{"compound": "ZnPb3Te4", "space_group": "P-43m", "method": "TPSS", "volume of the conventional unit cell (Z = 1) [Å³]": 346.1, "volume per atom [Å³]": 43.27}
{"compound": "LaRh₃In₄", "space_group": "Im3̄m", "method": "LAK", "volume of the conventional unit cell [Å³]": 343.9, "number of atoms in the cell": 16}